Calculated properties

crystal, symmetry, theory, result
ordered Sn0.5Ge0.5O, P4mm, LDA, volume of the unit cell 59.24 Å³; number of atoms in the cell 4; volume per atom 14.81 Å³
La6As2SbBiP2, C2/m, r²SCAN, volume of the unit cell 752.0 Å³; number of atoms in the cell 24; volume per atom 31.33 Å³
chalcopyrite CaGeN2, -, PET-OMat-S (machine-learned potential), volume of the unit cell (16 atoms) 217.7 Å³
L12 Cu3Al, -, EAM (force field), volume of the unit cell (Z = 1) 53.04 Å³
Ba1 O7 Te2, Imma, GGA-PBE, volume of the unit cell (Z = 4) 607.6 Å³
Hg1 Mg1 O6 Zn4, Cm, AM05, volume of the unit cell (24 atoms) 306.9 Å³
AgCd2AlTe4, Amm2, MACE-MPA-0 (machine-learned potential), volume of the unit cell (32 atoms) 1102 Å³
Ta4Mo3, R3m, EAM (force field), "volume of the unit cell (hexagonal axes, Z = 3) 354.0 Å³"
ordered Cd0.5Zn0.5Se0.25Te0.75, Pmm2, HSE, volume of the unit cell 243.5 Å³; number of atoms in the cell 8
spinel Y2CdSe4, -, PET-MAD-S 1.6 (machine-learned potential), volume of the unit cell (56 atoms) 1617 Å³; volume per atom 28.88 Å³
MgV2O6, Pbcn, r2SCAN+U, volume of the unit cell 479.5 Å³; number of formula units Z 4; volume per atom 13.32 Å³
Cd1 I4 Mg1, P2/m, SevenNet-0+D3(BJ) (machine-learned potential), volume of the unit cell 207.8 Å³; number of formula units Z 1
LuAt3, Cmcm, PET-MAD-S 1.6+D3(BJ) (machine-learned potential), volume of the unit cell 640.9 Å³; number of formula units Z 4; volume per atom 40.05 Å³
C1 Pb3, P3m1, GAM, volume of the unit cell (12 atoms) 356.2 Å³
Li2 O3 Ta1, Immm, r²SCAN, volume of the unit cell 109.2 Å³; number of formula units Z 2
Bi4 O1 Se4 Te1, Cm, MACE-MPA-0+D3(BJ) (machine-learned potential), volume of the unit cell 576.5 Å³; number of formula units Z 2; volume per atom 28.83 Å³